Simulation summary

Sc2ZrNbO (P4/mmm) | DFT (r2SCAN) | ε″ (interband, 0.5 eV) 80 | ε″ (interband, 0.75 eV) 46 | ε″ (interband, 1 eV) 28 | ε″ (interband, 1.25 eV) 27 | ε″ (interband, 1.5 eV) 26 | ε″ (interband, 2 eV) 21
InAl2N3 (P3m1), +0.75% biaxial strain in the (10-10) plane | DFT (r2SCAN) | lowest ω_opt(Γ) (< 0 if imaginary) 62.60 1/cm | ⟨ε∞⟩ 5.177 | mean long-wavelength refractive index 2.275
AuPdSn (Imm2) | r2SCAN+SOC | electronic density of states near the Fermi level (within about 0.4 eV) 0.382 states/eV per atom
RhZn6 (Fm-3m) | DFT (r2SCAN) | 4d-projected electron count per Rh site in the occupied bands 8.8 | occupied Rh 4d band center relative to the Fermi level -3.15 eV | 3d-projected electron count per Zn site in the occupied bands 10 | occupied Zn 3d band center relative to the Fermi level -8.01 eV
NiCr₃(PO₄)₆ (P1) | hybrid DFT (HSE06) | max abs(m) in Cr atomic spheres 1.69 μB | max abs(m) in Ni atomic spheres 0.63 μB | max abs(m) in O atomic spheres 0.12 μB
CaAl₂S₄ (R3̄m), [11̄00]–[0001] shear strain: +1.5% | vdW-DF3-opt2 | lowest ω_opt(Γ) (< 0 if imaginary) 54.93 1/cm
AlGaN₂(0001̄) with a Nb₃In overlayer | DFT (r2SCAN) | interface energy E_int 0.27 J/m^2
Cu₂HgPbS₄ (I4̄2m) | DFT (r2SCAN) | atomic volume 22.2 Å3/atom
BiMgO₃ (R3), hole carriers | r2SCAN + spin-orbit coupling (remark: The undoped crystal's own electrons and holes change the coefficient by 10 μV/K or more up to 10¹⁸ per cm³ at 900 K, and the second set's often at heavier doping and lower temperature too. Those values hang on the gap, and on giving electrons and holes the same relaxation time. r2SCAN usually makes a gap too narrow. HSE06 gives these bands a gap of 1.97 eV) | absolute Seebeck coefficient S(T = 300 K) at doping level N = 1e+18 cm⁻³ 697 μV K⁻¹ | absolute Seebeck coefficient S(T = 300 K) at doping level N = 1e+19 cm⁻³ 499 μV K⁻¹ | absolute Seebeck coefficient S(T = 300 K) at doping level N = 1e+20 cm⁻³ 301 μV K⁻¹ | absolute Seebeck coefficient S(T = 300 K) at doping level N = 1e+21 cm⁻³ 108 μV K⁻¹
amorphous HfO2, Ir on Hf's site, mean over sites | hybrid DFT (HSE06) (remark: this method missed its lab check; a learned potential made the glass) | vertical level position in the gap measured from EV, charge change -1 to 0 1.44 eV | vertical charge transition level below the CBM, charge -1 to 0 4.17 eV | vertical level position in the gap measured from EV, charge change -1 to -2 5.15 eV | vertical charge transition level below the CBM, charge -1 to -2 0.43 eV | vertical level position in the gap measured from EV, charge change -2 to -1 2.11 eV | vertical charge transition level below the CBM, charge -2 to -1 3.50 eV
AgCu₂PuCl₈ (P1̄) | r2SCAN+U+rVV10 | depth of the opposite-spin VBM below the overall VBM 0.08 eV | energy of the other spin channel's band edge above the conduction band minimum 0.19 eV
SrPdBi (P6̄m2) | r2SCAN+rVV10 | Pd NQCC (absolute value) 158 MHz | highest ν_NQR(Pd) 47.3 MHz | Vzz(Bi) 21.0 ×10²¹ V/m² | η of the EFG at Bi 0.00 | Bi NQCC (absolute value) 215 MHz | highest ν_NQR(Bi) 35.8 MHz
L12 Mn3Sb (Pm-3m) | DFT (r2SCAN) | 3d-projected electron count per Mn site in the occupied bands 5.7 | occupied Mn 3d band center relative to the Fermi level -3.01 eV | 5s-projected electron count per Sb site in the occupied bands 1.7 | occupied Sb 5s band center relative to the Fermi level -10.61 eV | 5p-projected electron count per Sb site in the occupied bands 4.1 | occupied Sb 5p band center relative to the Fermi level -4.40 eV
Zr₃Au₄Sn₄(221) (P4̄3m) | DFT (r2SCAN) (remark: may be polar) | surface energy 1.32 J/m^2
TiV3S8 (P63mc) | DFT (r2SCAN) | Vzz(Ti) 0.27 ×10²¹ V/m² | η of the EFG at Ti 0.00 | Ti NQCC (absolute value) 1.64 MHz | highest ν_NQR(Ti) 0.352 MHz | Vzz(V) -2.69 ×10²¹ V/m² | η of the EFG at V 0.07
CuGeAsSe (Pmn21), temperature: 300 | Boltzmann equation in the hybrid HSE06 | phonon ⟨Γ/ω⟩ at 300 K (HSE06, BTE) 1.98 % | relative weight of the Wigner coherence term in κ_lat at 300 K (BTE with the HSE06 hybrid functional) 1.00 %